As2BaO8Ti (space group P-3, trigonal) | DFT (r2SCAN) | electron effective mass: 3.40 m_e
YSb(100) (Fm-3m) on top of PbS(100) (Fm-3m), coincidence cell 2 | r²SCAN+rVV10 (remark: this method failed a lab check: work of separation) | work of separation W_sep: 0.516 J m⁻²
Li6NBr3 (space group Fm-3m) | r²SCAN shifted to the HSE06 gap | E_onset (direct absorption, α = 10/μm): 4.11 eV | direct contribution to the absorption coefficient at 589 nm: 0.00 per μm | ideal solar conversion efficiency of a 0.5 micron thick PV cell without phonon-assisted absorption: 1.1 %
CoGa2Sc(001) slab (space group Cmcm, orthorhombic), Ga-terminated, with ScCo beneath | DFT (r2SCAN) | isotropic part of the surface stress tensor (positive for tension): 2.4 N/m
Ru3Sc5 (space group P63/mcm, hexagonal) | DFT (PBEsol) | bulk modulus: 107 GPa
LaY3O6 (space group Ia-3), at 300 K | DFT (r2SCAN) | force from third-order IFCs as % of that from second-order IFCs at classical thermal displacements: 14 | four-phonon percentage of the total scattering rate of heat-carrying phonons: 2 | percentage contribution of tunneling to thermal conductivity: 9
GeNi3S (space group Pmc21, orthorhombic) | DFT (PBEsol) | bulk modulus: 145 GPa
Bi2OsPtZr2 (space group I-42d, tetragonal) | DFT (r2SCAN) | average Bader volume per Zr atom: 15.5 Å^3 | average Bader volume per Os atom: 25.8 Å^3 | average Bader volume per Pt atom: 26.1 Å^3 | average Bader volume per Bi atom: 26.4 Å^3
Y5Ni2Zn (space group I4/mcm) | DFT (r2SCAN) | saturation magnetisation μ_0M_s: 0.020 T | spin polarization at E_F: -6 %
Br6CsIn2Rb (space group Cm, monoclinic) | DFT (r2SCAN) | ΔE_f: -1.52 eV/atom
C28H22N8O6 (space group P-1) | r²SCAN+rVV10 | carbon 2p occupation number per atom: 2.7 | occupied C 2p band center relative to the valence band maximum: -4.87 eV | hydrogen 1s occupation number per atom: 0.7 | occupied H 1s band center relative to the valence band maximum: -5.46 eV | oxygen 2p occupation number per atom: 4.6 | occupied O 2p band center relative to the valence band maximum: -4.09 eV
AlAu4CaMg2 (space group R-3m, rhombohedral) | DFT (r2SCAN) | unscreened free-carrier plasma energy ħω_p: 6.04 eV | lowest bare plasma energy over all polarisations: 5.65 eV | localized surface plasmon resonance quality factor −ε_1/ε_2 at 633 nm: 0.76 | solar-weighted absorptance of an optically thick sample: 26 % | visible light transmission (VLT) through a 10 nm film: 23 %
N4Y3Zr (space group Cmmm, orthorhombic) | rev-vdW-DF2 | electronic DOS in a window of about ±0.2 eV centered on the Fermi energy: 0.147 states/eV per atom
HfCuSi (space group I4/mmm) | DFT (r2SCAN) | reflectivity at 450 nm: 46 % | reflectivity at 550 nm: 47 % | reflectivity at 633 nm: 48 % | reflectivity at 650 nm: 48 %
BaMn2O5Pr (space group P4/mmm, tetragonal) | r²SCAN+U | V/N: 13.7 Å3/atom
Ta4Co5As5 (space group I-4) | hybrid DFT (HSE06) | calculated band gap: 1.87 eV
Cs2CuP (space group Cmcm, orthorhombic), temperature: 300 | Boltzmann equation in the hybrid HSE06 | orientation-averaged phonon thermal conductivity at 300 K calculated with the HSE06 hybrid functional: 0.53 W m-1 K-1 | lattice contribution to the thermal conductivity at 300 K, minimized over direction (Boltzmann equation, HSE06 hybrid functional): 0.46 W m-1 K-1 | ratio of maximum to minimum directional lattice thermal conductivity at 300 K from the Boltzmann transport equation with HSE06: 1.43 | HSE06 mean relative line width of the phonon modes at 300 K from the Peierls-Boltzmann equation: 6.80 % | relative coherence contribution to the lattice thermal conductivity at 300 K (BTE, HSE06): 24.00 %
C17H13F3O2S (space group P-1, triclinic) | r²SCAN+rVV10 | electron effective mass for density of states calculations: 2.7 m_e | effective density of states in the conduction band at 300 K: 1.1e+20 cm^-3 | energy separation to the next conduction band: 0.06 eV | effective mass of holes: 21 m_e | DOS effective mass m*_DOS (holes): 9.2 m_e | effective density of states in the valence band at 300 K: 7e+20 cm^-3
zinc-blende AlAs (space group F-43m), O on As's site next to Si on Al's site | hybrid DFT (HSE06) | pair binding energy (energy released on pairing) for O_As⁺ + Si_Al⁺ → (O_As-Si_Al)²⁺: -0.73 eV | pair binding energy (energy released on pairing) for O_As⁰ + Si_Al⁺ → (O_As-Si_Al)⁺: 0.39 eV | pair binding energy (energy released on pairing) for O_As⁻ + Si_Al⁺ → (O_As-Si_Al)⁰: 1.14 eV
ZrS3 monolayer on a TaSe2 electrode | r²SCAN+rVV10 | unrelaxed work of adhesion: 0.279 J m⁻² | interlayer distance: 3.379 angstrom | contact work function: 5.593 eV | ΔE_vac on adding the sheet: -0.068 eV
CdPuRbTe3 (space group Cmcm, orthorhombic) | r²SCAN+rVV10 | spin splitting between the valence band edges: 0.65 eV | onset of opposite-spin states above the bottom of the conduction band: 1.20 eV
monoclinic gallium(III) selenide, Zn substituting for Ga (Zn_Ga), crystallographic site 4a located at 0, 0.09, 0 | r²SCAN with HSE06 band edges (remark: further charges may be stable) | zero-phonon line (ZPL) for electron capture at q = 0: 1.58 eV | lattice relaxation energy for electron capture by the 0 charge state: 0.23 eV | mean phonon energy ħω for electron capture at q = 0: 27 meV | lower bound to the Huang-Rhys S factor for electron capture at a centre in charge state 0: 8.6 | classical barrier for nonradiative electron capture in the 0 charge state: 1.97 eV | peak emission energy E_em for electron capture at charge 0 (if radiative): 1.35 eV
AgEuFS (space group P4/nmm, tetragonal) | MGGAC (remark: doubtful: the average over energy may be far from the value at the Fermi level itself, and can even change the other way) | electronic DOS in a window of about ±0.2 eV centered on the Fermi energy: 1.303 states/eV per atom
KPPdSe4 (space group I4/mcm, tetragonal) | r²SCAN+rVV10 | potassium 3p occupation number per atom: 6.0 | occupied K 3p band center relative to the valence band maximum: -13.33 eV | palladium 4d occupation number per atom: 9.0 | occupied Pd 4d band center relative to the valence band maximum: -2.14 eV | phosphorus 3p occupation number per atom: 2.9 | selenium 4p occupation number per atom: 4.5